- MnBr2 (manganese(II) bromide) (#164): LDA (VWN) (remark: not the ground state) magnetic moment 5.00 μB/formula unit
- RhCo6Pd (#187): AM05 magnetic moment 11.20 μB/formula unit
- BaIr5B3 (#125): DFT (r2SCAN) net magnetic moment per formula unit 0.00 μB
- Mg16Hf7TcO32 (#12): DFT (r2SCAN) (remark: the magnetic order is undecided) magnetic moment 3.00 μB per formula unit
- CdP2 (cadmium diphosphide) (#33): DFT (r2SCAN) magnetic moment 0.00 μB/formula unit
- CsSi4(SeH)3Se7 (#146): DFT (r2SCAN) magnetic moment 0.00 μB/formula unit
- Ni3FeSe4 (#215): DFT (r2SCAN) total magnetic moment 0.11 μB per formula unit
- RuCoCu2 (#123): PBEsol+SOC (remark: another spin order may be lower) net moment 1.88 μB per formula unit
- MnFeRe2O8 (#1): r2SCAN+U magnetic moment per formula unit 0.00 μB
- NbSI3 (#5): r2SCAN+D4 net moment 0.00 μB/formula unit
- AgAuIn2Te4 (#111): r2SCAN+rVV10 total spin moment 0.00 μB/formula unit
- Mg2TlAl (#225): DFT (r2SCAN) total magnetic moment 0.00 μB/formula unit